r2SCAN+U gives orthorhombic SmVO3 a vibrational free energy F_vib at T = 50 K of 63 meV per atom, a vibrational free energy F_vib at T = 100 K of 62 meV per atom, a vibrational free energy F_vib at T = 200 K of 53 meV per atom, a vibrational free energy F_vib at T = 298 K of 37 meV per atom, a vibrational free energy F_vib at T = 600 K of -50 meV per atom and a vibrational free energy F_vib at T = 1000 K of -221 meV per atom. r2SCAN gives orthorhombic Cu3TaS2Te2 (space group Cmm2, #35) (at p = 2 GPa) a lowest optical phonon frequency at Γ (imaginary shown as negative) of 68.38 cm-1, an average ε∞ of 7.666 and a n∞ (orientational average) of 2.769. r2SCAN gives ZrSi64 (space group P-43m) (remark: metallic, and in good metals electrons carry most of the heat) a bulk/shear modulus ratio of 1.64, a vl of 8.51 km s⁻¹, a vt of 4.94 km s⁻¹, a Debye sound velocity vD of 5.48 km s⁻¹, a ΘD of 600 K and a minimal lattice thermal conductivity (k_min) of 1.4 W/(m K). HSE06, as a correction to r2SCAN+rVV10 predicts that monoclinic Ti4WO11 (100) (space group P21/m, #11) has a surface ionization potential from the HSE06 hybrid functional of 9.89 eV and a depth of the HSE06 conduction band minimum below the vacuum level of 7.07 eV. optPBE-vdW predicts that orthorhombic WTi2VO8 (space group Cmmm, #65) (remark: not the ground state) has a net magnetization of 0.2 μB/atom. PET-MAD-S 1.6 (machine-learned potential) gives cubic antiperovskite Ca3AuN (uniaxial strain ∥ [001]: +2.4%, transverse dimensions constant) (remark: without LO-TO splitting) a highest optical phonon frequency at Γ of 345 cm-1. r2SCAN+rVV10 gives monoclinic Y6GeTe3Se2 (space group C2/m, #12) an elastic stiffness constant C46 of 23.5 GPa. PBEsol gives rhombohedral Li2TlAsI6 (space group R-3, #148) (ε_[0001] = -1%, uniaxial) (remark: without LO-TO splitting) a highest optical phonon frequency at Γ of 249 cm-1. In experiments on Na3ScF6 (P21/c), the density is 2.87 g/cm³ (β, X-ray density, X-ray diffraction). r2SCAN+rVV10 gives cryolite-type Na3ScF6 a volumetric mass density of 2.99 g cm⁻³, an energy above the convex hull of competing phases of -15 meV per atom and a cohesive energy (E_coh) of 4.84 eV per atom. r2SCAN predicts that AuAlSn (space group P4/nmm) has a zz component of the Al electric-field-gradient tensor in its principal axis system of 0.71 ×10²¹ V/m², a ηQ(Al) of 0.00, an Al quadrupolar coupling magnitude of 2.51 MHz, a maximum aluminum nuclear quadrupole resonance (NQR) frequency of 0.752 MHz, a zz component of the Sn electric-field-gradient tensor in its principal axis system of -12.8 ×10²¹ V/m² and a ηQ(Sn) of 0.00. r2SCAN+rVV10 gives SnS/PbFI bilayer an interlayer adhesion energy of 13.06 meV/Å², a d_int of 3.602 Å and an interface dipole energy of 0.141 eV. r2SCAN+U gives rhombohedral ZnNiFe4O8 (space group R3m, #160) a highest phonon frequency ω_max of 684 cm-1, a centroid of the phonon DOS of 357 cm-1, a Debye temperature from the first moment of the phonon density of states of 685 K, a largest phonon band gap of 0 cm-1, a zero-point energy (ZPE) of 66.4 meV per atom and a constant-volume specific heat capacity at 298 K of 0.565 kJ/(kg K). r2SCAN predicts that hexagonal Mn5Ge3 (space group P63/mcm, #193) has a compressive thermal stress along a per unit temperature rise in a fixed cell at room temperature of 4.6 MPa/K, a thermal pressure coefficient along the b axis at room temperature of 4.6 MPa/K and a c-axis thermal pressure coefficient at room temperature of 6.7 MPa/K. PBEsol gives orthorhombic Mo2WH3 (space group Cmcm, #63) a density of states within about 0.4 eV of the Fermi energy of 0.438 states/eV per atom, a G_VRH of 164.2 GPa, a Young's modulus E in the Hill approximation of 414.6 GPa, a Γ-point frequency of the computational cell's topmost phonon branch of 1089 cm-1, an E_mix (ref. WH and MoH, both P63/mmc) of -1.623 meV per atom and a polycrystalline Poisson's ratio ν (Hill average) of 0.263. HSE06+SOC gives In0.625Ga0.375As/In0.5625Al0.4375P on InP(110) a conduction-band offset (In0.5625Al0.4375P minus In0.625Ga0.375As) of 0.669 eV, a valence-band offset (In0.625Ga0.375As minus In0.5625Al0.4375P) of 0.588 eV, a computed energy gap of In0.625Ga0.375As of 0.553 eV and a computed energy gap of In0.5625Al0.4375P of 1.809 eV. r2SCAN+SOC predicts that rhombohedral Cu3Mn3Te8 (space group R-3m, #166) has a m_orb(Mn) for M ∥ a of 0.044 μ_B.